DFT results

| compound | space group | functional | remark | result |
|---|---|---|---|---|
| rhombohedral Ta2W4Ti | R-3m | HSE06 | - | conventional cell volume (hexagonal axes) 344.4 Å³; number of formula units Z 3 |
| rhombohedral NaRuO3 | R-3 | r2SCAN | - | conventional cell volume (hexagonal axes) 367.8 Å³; number of atoms in the cell 30 |
| orthorhombic Fe2CoPd2Ni3 | Pmm2 | PET-OMat-S (machine-learned potential) | - | conventional cell volume 98.28 Å³; number of formula units Z 1 |
| monoclinic CaCdF2Cl2 | P2/m | SevenNet-0+D3(BJ) (machine-learned potential) | - | conventional cell volume (Z = 2) 239.5 Å³ |
| cubic Sr2RuAlO6 | Fm-3m | HSE12s | not the ground state | conventional cell volume 445.9 Å³; number of formula units Z 4 |
| Rb2TaOCl5 | I4mm | r2SCAN+rVV10 | - | conventional cell volume 474.5 Å³; number of formula units Z 2 |
| orthorhombic GaAlBiAs | I212121 | PET-OMat-S (machine-learned potential) | - | conventional cell volume (16 atoms) 451.1 Å³; volume per atom 28.19 Å³ |
| tetragonal CuNi2O4 | I41/amd | HSE06 | - | conventional cell volume (28 atoms) 271.0 Å³ |